Computed values

formula & symmetry & method & remark & result \\
\hline
SnGe2Si5 & Amm2 & DFT-r2SCAN & - & unit cell volume (16 atoms) 358.2 Å³; volume per atom 22.39 Å³ \\
KBrF2 & P63/mmc & BLYP & - & unit cell volume 207.5 Å³; number of formula units Z 2 \\
β-tridymite silicon dioxide & - & DFT-PBE & - & unit cell volume (12 atoms) 212.0 Å³ \\
Y2SiSe & R-3m & PET-OMat-S (machine-learned potential) & - & unit cell volume (hexagonal axes, 12 atoms) 297.3 Å³ \\
Na4Tl3AgO8 & C2/m & DFT-r2SCAN & - & unit cell volume 427.2 Å³; number of formula units Z 2 \\
RbKSi2 & P23 & DFT-r2SCAN & - & unit cell volume 2129 Å³; number of formula units Z 16; volume per atom 33.27 Å³ \\
copper zinc tin sulfide & C2 & DFT-PBEsol & - & unit cell volume 311.0 Å³; number of formula units Z 2 \\
Bi2O2BrI & P4mm & PBEsol+D3(BJ) & doubtful: it relaxed to a cell whose proportions differ from the given one's by over 8% & unit cell volume 127.2 Å³; number of formula units Z 1 \\
Li4H(NH2)3 & Pmm2 & DFT-HSE06 & - & unit cell volume (14 atoms) 130.8 Å³ \\
GeSiO2S2 & C2 & DFT-PBEsol & - & unit cell volume 448.3 Å³; number of formula units Z 4 \\
B19 WIr & - & DFT-r2SCAN & - & unit cell volume (Z = 2) 59.48 Å³ \\
copper(II) molybdate & P42/m & DFT-r2SCAN & - & unit cell volume (Z = 2) 273.4 Å³ \\
Mg3YZn3 & P63/m & PET-OMat-S (machine-learned potential) & - & unit cell volume 284.9 Å³; number of formula units Z 2 \\
Pb7Th3Si6O25 & P1 & DFT-r2SCAN & - & unit cell volume 608.4 Å³; number of atoms in the cell 41; volume per atom 14.84 Å³ \\
Mg6Se5S & C2/m & DFT-r2SCAN & - & unit cell volume 477.6 Å³; number of formula units Z 2 \\
GaSiAs & P3m1 & DFT-r2SCAN & - & unit cell volume 131.1 Å³; number of atoms in the cell 6 \\